[MS-B86bl] AgPt [P4/mmm], superlattice, 3/3 stacking: average volume per atom = 16 A^3/atom